We ran the study of a defect (r2SCAN, against HSE06's band edges) on a Li_Mg center in chalcopyrite magnesium silicon arsenide and found that its defect formation enthalpy at mid-gap E_F under the growth conditions most favourable to the defect is 0.34 eV.
When interstitial H in MgMoN2 (P63/mmc) is calculated with the study of a defect (r2SCAN, against HSE06's band edges), the defect formation enthalpy at mid-gap E_F under the growth conditions most favourable to the defect is 3.22 eV.